First-principles data

Calculations on Ba3CaRuO6 (R-3c) with DFT-HSE06 yield a calculated VBM–CBM gap of 1.8 eV.
Calculations on holes in BaTaVO6 (P3) with r2SCAN+SOC yield a S (600 K, doping 1e+18 cm⁻³) of 776 μV/K, a S (600 K, doping 1e+19 cm⁻³) of 578 μV/K, a S (600 K, doping 1e+20 cm⁻³) of 383 μV/K and a S (600 K, doping 1e+21 cm⁻³) of 208 μV/K.
With r2SCAN+rVV10, we obtain for amorphous Al50Hf33Y17 oxide (remark: a learned potential made the glass; this method failed its lab check; its conductivities tend to be low) an Allen–Feldman κ at 600 K of 1.09 W m⁻¹ K⁻¹.
With DFT-r2SCAN, we obtain for a complex of a La atom occupying a Ca lattice site and an O atom occupying a F lattice site in CaF2 (Fm-3m, no. 225) a binding energy of the complex (positive = bound) for La_Ca (q = +1) + O_F (q = 0) -> (La_Ca-O_F) (q = +1) of 0.05 eV and a binding energy of the complex (positive = bound) for La_Ca (q = +1) + O_F (q = -1) -> (La_Ca-O_F) (q = 0) of 1.24 eV.
Calculations on InY4Te3 (Cmmm, no. 65) with r2SCAN+rVV10 yield a ρλ along the worst axis of 27.8 ×10⁻¹⁶ Ω m².
With DFT-HSE06, we obtain for the (110) face of hexagonal tungsten bronze-type AlF3 (top layer a half layer of Al2F2, then 4 F, from the bulk band edges) an E_vac − E_VBM of 12.9 eV.
With DFT-r2SCAN, we obtain for Ir2RhCo2 (Cmmm, no. 65) a Co 3d orbital occupancy per atom of 7.6, a mean energy of the filled cobalt 3d states measured from the Fermi level of -3.09 eV, a Rh 4d orbital occupancy per atom of 8.2, a mean energy of the filled rhodium 4d states measured from the Fermi level of -3.20 eV, an Ir 5d orbital occupancy per atom of 8.0 and a mean energy of the filled iridium 5d states measured from the Fermi level of -3.53 eV.
Calculations on NaCl-type TmAs with r2SCAN+D3 yield a formation enthalpy of -1.8 eV per atom. When it is measured, the formation enthalpy is -72.8 kcal/mol (NaCl structure).